r2SCAN+rVV10 gives RhTcSb2 (Pmn2_1) a formation energy of -0.27 eV/atom.